DFT results

Ti2Pd2InSb [I-42d, no. 122], for T = 600 K
functional: r2SCAN
lattice thermal conductivity (kL): 5.6 W/(m K)
monoisotopic lattice thermal conductivity: 5.7 W/(m K)
lattice thermal conductivity including grain-boundary scattering (100 nm grains): 3.4 W/(m K)
thermal diffusivity α (lattice only): 2.7 mm²/s
isochoric heat capacity per unit volume: 2.08 MJ/(m³ K)
heat-capacity-weighted anharmonic linewidth (% of frequency): 1.5

L11 PtCu, for T = 600 K
functional: r2SCAN
remark: metallic, and in good metals electrons carry most of the heat; by r2SCAN, their part is 220 W/(m K) at 300 K; the lattice part leaves out scattering by electrons, so may be too high
lattice thermal conductivity (kL): 2.8 W/(m K)
monoisotopic lattice thermal conductivity: 2.8 W/(m K)
lattice thermal conductivity including grain-boundary scattering (100 nm grains): 2.4 W/(m K)
thermal diffusivity α (lattice only): 0.92 mm²/s
isochoric heat capacity per unit volume: 3.01 MJ/(m³ K)
heat-capacity-weighted anharmonic linewidth (% of frequency): 6.4